LuSiB3O8 in Pna21 | hybrid DFT (HSE06) | calculated E_gap: 7.71 eV
BAlP2 in P-4m2 | vdW-DF-C09 | calculated E_gap: 0.57 eV
Mg(HSO4)2·H2O in P2/c | DD-r²SCANH | calculated E_gap: 10.77 eV
molybdenum(IV) sulfide (MoS2), two-dimensional structure, εxx = +3%, other strain components zero, x ∥ shortest lattice vector | DFT (r2SCAN) | calculated E_gap: 1.35 eV